Simulation summary

CaIrGa$_{4}$ in Pmma, No. 51 by DFT (r2SCAN) → E$_{hull}$ 42 meV per atom, atomisation energy per atom 3.98 eV atom⁻¹, density of states at the Fermi level 0.21 per eV per atom, unrenormalized Sommerfeld coefficient γ$_{0}$ 2.94 mJ/(mol K²), calculated density 7.75 g/cm³, E$_{form}$ (SOC) -0.548 eV atom⁻¹
Nb$_{2}$Mn$_{3}$Si in R-3m, No. 166 by PBEsol+DMFT → Sommerfeld parameter γ 60.18 mJ/(mol K²)
a-SiC$_{6.5}$N$_{0.833}$ (mass density 2.851 g cm⁻³) by r²SCAN+rVV10 (remark: a learned potential made the glass; the alloy has partly unmixed) → vibrational entropy (300 K) 0.750 k_B per atom, phonon zero-point energy 151 meV per atom
Ba3Ag4 in Immm by r²SCAN+rVV10, harmonic, at constant volume → harmonic vibrational heat capacity at 298 K calculated with r2SCAN 172.2 J/(mol K)
Ta$_{5}$TiCN$_{5}$ in P3m1, No. 156 by PBEsol+DMFT → Sommerfeld parameter γ 13.98 mJ/(mol K²)
Ca$_{2}$NiZn$_{2}$ in Immm, No. 71 by PBEsol+DMFT → Sommerfeld parameter γ 8.090 mJ/(mol K²)
Pd$_{4}$CuAg in P4/mmm, No. 123 by DFT (r2SCAN) → E$_{hull}$ 7 meV per atom, atomisation energy per atom 3.92 eV atom⁻¹, density of states at the Fermi level 0.89 per eV per atom, unrenormalized Sommerfeld coefficient γ$_{0}$ 12.54 mJ/(mol K²), calculated density 11.23 g/cm³
Zr4WC5 in R-3m by DFT (r2SCAN) → E$_{hull}$ 57 meV per atom, atomisation energy per atom 7.66 eV atom⁻¹, density of states at the Fermi level 0.24 per eV per atom, unrenormalized Sommerfeld coefficient γ$_{0}$ 5.6 mJ/(mol K²), calculated density 8.14 g/cm³, E$_{form}$ (SOC) -0.773 eV atom⁻¹
Rb$_{2}$NiBr$_{6}$ in Fm-3m, No. 225 by r²SCAN+U+rVV10 → E$_{hull}$ 101 meV per atom, density of states at the Fermi level 0.51 per eV per atom, unrenormalized Sommerfeld coefficient γ$_{0}$ 10.80 mJ/(mol K²), calculated density 4.50 g/cm³
Y4Pd15Bi in P4/mmm by DFT (r2SCAN) → E$_{hull}$ 0.0 meV per atom, atomisation energy per atom 4.77 eV atom⁻¹, density of states at the Fermi level 0.24 per eV per atom, unrenormalized Sommerfeld coefficient γ$_{0}$ 11.2 mJ/(mol K²), calculated density 10.45 g/cm³, E$_{form}$ (SOC) -0.741 eV atom⁻¹
Zn$_{2}$TeS in P-4m2, No. 115 by DFT (r2SCAN) → constant-volume heat capacity (Cv, 50 K) 32.8 J/(mol K), constant-volume heat capacity (Cv, 100 K) 64.0 J/(mol K), constant-volume heat capacity (Cv, 200 K) 87.2 J/(mol K), constant-volume heat capacity (Cv, 298 K) 93.6 J/(mol K), constant-volume heat capacity (Cv, 600 K) 98.4 J/(mol K), constant-volume heat capacity (Cv, 1000 K) 99.2 J/(mol K)
Cs$_{3}$PO$_{4}$ in Pnma, No. 62 by DFT (r2SCAN) → constant-volume heat capacity (Cv, 50 K) 76.0 J/(mol K), constant-volume heat capacity (Cv, 100 K) 109.6 J/(mol K), constant-volume heat capacity (Cv, 200 K) 138.4 J/(mol K), constant-volume heat capacity (Cv, 298 K) 156.0 J/(mol K), constant-volume heat capacity (Cv, 600 K) 183.2 J/(mol K), constant-volume heat capacity (Cv, 1000 K) 192.8 J/(mol K)